DFT results

compound; symmetry; case; functional; remark; formation enthalpy [eV]
Zr2Nb2C3; R-3m; neutral C vacancy (next to 6 Nb), 28-atom cell, from the pure elements; HSE; doubtful: it includes the strain energy of another functional's geometry; 0.2
Cd4ZnS5; R3m; neutral S vacancy, site 3a at 0 0 0.84, S-rich; r²SCAN; -; 2.8
ordered GaTe0.25S0.75; P3m1; neutral Ga vacancy defect (site 1 of 4), vs. pure elements, 32 atoms/cell; rVV10; -; 2.5
Cd3Mg3S4Te2; Pm; neutral S vacancy defect (next to 3 Cd and 1 Mg), vs. pure elements, 24 atoms/cell; r²SCAN; -; 3.2
ZnIn2VO6; P1; neutral In vacancy (site 1 of 2), 30-atom cell, from the pure elements; r2SCAN+D3(BJ)-ATM; -; 2.8
GeSi5Sn6; P3m1; neutral Sn vacancy defect (site 5 of 6), vs. pure elements, 36 atoms/cell; GGA-PBEsol; -; 2.9
B3Ga2N5; Cm; neutral N vacancy defect (site 5 of 5), vs. pure elements, 30 atoms/cell; r²SCAN; -; 4.8
ZrTi2Fe3; P4/mmm; neutral Ti vacancy, 54-atom cell, from the pure elements; GGA-PBEsol; doubtful; 4.3
Pd5Pt3; R-3m; neutral Pt vacancy defect, supercell of 32 atoms, under platinum-rich conditions; r2SCAN+SOC; doubtful: it includes the strain energy of another functional's geometry; 1.4
K5TlBi4Se2S8; R-3m; neutral Bi vacancy, Bi-rich; r2SCAN+rVV10; -; 4.0
MoNb2S8Ta; Cm; neutral Ta-on-Nb antisite defect (site 2 of 2), vs. pure elements, 24 atoms/cell; r2SCAN+rVV10+SOC; doubtful: it includes the strain energy of another functional's geometry; 0.0
Cd3S4Sn; P4/mmm; neutral Cd vacancy defect (site 2 of 2), vs. pure elements, 32 atoms/cell; OFR2; doubtful: it includes the strain energy of another functional's geometry; 1.5
Al2Ca2Cd15O32Si6; P-1; neutral Cd vacancy defect, in the cadmium-rich limit; r²SCAN; -; 3.0
Ca2MgNi4Sb3; P-4m2; neutral Mg interstitial, 30-atom cell, from the pure elements; r2SCAN+rVV10; doubtful: it includes the strain energy of another functional's geometry; 2.0
Ag2Al6Ga; C2/m; neutral N interstitial, vs. pure elements, 27 atoms/cell; r²SCAN; -; -0.6
CuFeGa2Hf2Ir2; P-4m2; neutral Ir vacancy defect (site 1 of 2), vs. pure elements, 32 atoms/cell; r2SCAN+rVV10; doubtful: it includes the strain energy of another functional's geometry; 2.3